Calculated properties

r2SCAN meta-GGA predicts that a pair of Nb_Ru and Ru_Nb antisite defects in L12 NbRu3 (charge: 0) has an energy cost of swapping two nearby atoms of 1.04 eV.
r2SCAN meta-GGA predicts that a pair of Al_Si and Si_Al antisite defects in Al2SiS (I-42d) (charge: 0) has an energy cost of swapping two nearby atoms of 2.50 eV.
r2SCAN meta-GGA gives Co and Si on each other's sites in U2Co3Si (P63/mmc) (charge: 0) an energy cost of swapping two nearby atoms of 2.16 eV.
r2SCAN meta-GGA predicts that a pair of Cu_In and In_Cu antisite defects in Zr2Cu2In (P42/mnm) (charge: 0) has an energy cost of swapping two nearby atoms of 1.69 eV.